Calculated properties

| compound | space group | theory | result |
|---|---|---|---|
| GdVO₄(110) (I4₁/amd) grown on SiO₂(001) (I4̄2d) | - | r2SCAN+rVV10 | shortest distance across 1.64 Å |
| SrSnF₆ | #149 | r²SCAN | electron mass (in the ab plane) 0.73 m_e; electron mass (along c) 0.68 m_e |
| Ag3Pd2Sn | C2 | PET-MAD-S 1.6 (machine-learned potential) | volume 17.2 Å³ per atom |
| LiYPtGe | #216 | r²SCAN | electron density of states mass 0.96 m_e; effective density of conduction states at 300 K 2.4e+19 per cm³; distance to the next conduction band 0.92 eV; hole mass 0.24 m_e; hole density of states mass 1.6 m_e; effective density of valence states at 300 K 5.2e+19 per cm³ |